Simulation summary

DFT (LDA) predicts that a neutral Sb vacancy in Hf3Zr3CoSb2 (space group P-62m) (27-atom cell, from the pure elements) (remark: doubtful: it includes the strain energy of another functional's geometry) has a defect formation enthalpy ΔHf of 4.66 eV.
DFT (LDA) gives rhombohedral Tl₃AsS₃ (space group R3m, rhombohedral) ((0001) in-plane biaxial strain of +1.6%, no out-of-plane cell relaxation) an energy relative to the unstrained structure of 2.405 meV per atom and a ⟨σ∥⟩ (tension positive) of 1.011 GPa.